Simulation summary

With rev-vdW-DF2, we obtain for trigonal PtSn2Se6 (space group P-31m) a cell volume V of 225.3 Å³ and a number of atoms in the cell of 9.

Calculations on rhombohedral Al3Ti2Hf3 (space group R-3m) with r2SCAN yield a cell volume (hexagonal axes, Z = 3) of 438.5 Å³ and a volume per atom of 18.27 Å³.